{"formula": "crednerite CuMnO2", "xc": "revPBE", "remark": "in its own antiferromagnetic order", "magnetic moment per formula unit [μB]": 0.00}
{"formula": "(SF6)(F2)", "sg": "C2/c", "xc": "r²SCAN+rVV10", "magnetic moment per formula unit [μB]": 0.00}
{"formula": "tetragonal Ti4Co2Al3Ga3", "sg": "I4/mmm, no. 139", "xc": "DFT-PBEsol", "remark": "another spin order may be lower", "magnetic moment per formula unit [μB]": 0.68}
{"formula": "triclinic Ag7Ga8RuTe4S12", "sg": "P1, no. 1", "xc": "DFT-r2SCAN", "magnetic moment per formula unit [μB]": 0.00}
{"formula": "hexagonal Ti3Ru3SiP2", "sg": "P-62m, no. 189", "xc": "r²SCAN+rVV10", "magnetic moment per formula unit [μB]": 0.00}
{"formula": "alpha-gallium oxide", "sg": "R-3c, no. 167", "xc": "r²SCAN+rVV10", "magnetic moment per formula unit [μB]": 0.00}
{"formula": "orthorhombic La3LuCo4Sn2", "sg": "Amm2, no. 38", "xc": "BEEF-vdW", "remark": "another spin order may be lower", "magnetic moment per formula unit [μB]": 2.27}
{"formula": "rhombohedral InAsO3", "sg": "R3m, no. 160", "xc": "DFT-r2SCAN", "magnetic moment per formula unit [μB]": 0.00}
{"formula": "rhombohedral Mn2Ni4HgSi", "sg": "R-3m, no. 166", "xc": "DFT-PBEsol", "remark": "another spin order may be lower", "magnetic moment per formula unit [μB]": 7.88}
{"formula": "monoclinic Bi3InSe6", "sg": "Pm, no. 6", "xc": "r²SCAN+rVV10", "magnetic moment per formula unit [μB]": 0.00}
{"formula": "trigonal Cr2HfCN2", "sg": "P3m1, no. 156", "xc": "DFT-PBE", "remark": "another spin order may be lower", "magnetic moment per formula unit [μB]": 3.97}
{"formula": "NbCu4", "sg": "Pmma", "xc": "DFT-r2SCAN", "magnetic moment per formula unit [μB]": 0.00}
{"formula": "rhombohedral KDyTe2", "sg": "R-3m, no. 166", "xc": "DFT-PBEsol", "remark": "other calculations of this phase find no net moment", "magnetic moment per formula unit [μB]": 4.92}
{"formula": "tetragonal FeIrCu2", "sg": "P4mm, no. 99", "xc": "r²SCAN+rVV10", "remark": "not the ground state", "magnetic moment per formula unit [μB]": 3.14}
{"formula": "monoclinic In3O4F", "sg": "C2/m, no. 12", "xc": "r²SCAN+rVV10", "magnetic moment per formula unit [μB]": 0.00}
{"formula": "orthorhombic Ca2Rh3Co2B4", "sg": "Fmmm, no. 69", "xc": "DFT-PBE", "magnetic moment per formula unit [μB]": 0.00}
{"formula": "hexagonal Fe7Sn4", "sg": "P-6m2, no. 187", "xc": "DFT (LDA)", "remark": "another spin order may be lower", "magnetic moment per formula unit [μB]": 14.14}
{"formula": "orthorhombic MgNiIr4Zn2", "sg": "Pmm2, no. 25", "xc": "DFT-r2SCAN", "magnetic moment per formula unit [μB]": 1.32}
{"formula": "orthorhombic Sc2Co2MnFeGe4", "sg": "C222, no. 21", "xc": "MS2", "remark": "not the ground state", "magnetic moment per formula unit [μB]": 7.63}
{"formula": "cubic manganese telluride", "sg": "Fm-3m, no. 225", "xc": "DFT (LDA)", "remark": "not the ground state", "magnetic moment per formula unit [μB]": 3.82}
{"formula": "tetragonal SrMnGe2", "sg": "I-4m2, no. 119", "xc": "DFT-r2SCAN", "magnetic moment per formula unit [μB]": 0.00}
{"formula": "hexagonal Sr2ZnSiC6", "sg": "P-6m2, no. 187", "xc": "DFT-r2SCAN", "magnetic moment per formula unit [μB]": 0.00}
{"formula": "cubic Fe3GaC", "sg": "Pm-3m, no. 221", "xc": "DFT-PBEsol", "remark": "other calculations of this phase find no net moment", "magnetic moment per formula unit [μB]": 3.09}
{"formula": "Li2Ba4ScOsO6F6", "sg": "I4/mmm", "xc": "r²SCAN+rVV10", "magnetic moment per formula unit [μB]": 0.00}